Task: estimate the r2SCAN result for trigonal Mg6PdAg2 (space group P-3m1).
Answer: DOS(EF) 0.30 per eV per atom

Task: estimate the r2SCAN result for Ni9AlSn2 (space group P4/mmm).
Answer: largest sphere-integrated spin magnetisation 0.50 μ_B